DFT results

Formula; Space group; Method; Result
Mo2S2SeTe; P3m1; PBE+D3(BJ); "unit cell volume 232.6 Å³; number of formula units Z 2"
Cd2BiCl; R3m; DFT-r2SCAN; "unit cell volume (hexagonal axes) 419.2 Å³; number of atoms in the cell 12"
NbFeSi; Pnma; DFT-PBEsol; "unit cell volume 157.8 Å³; number of formula units Z 4; volume per atom 13.15 Å³"
BaP3; P21/c; rev-vdW-DF2; "unit cell volume (Z = 4) 409.9 Å³; volume per atom 25.62 Å³"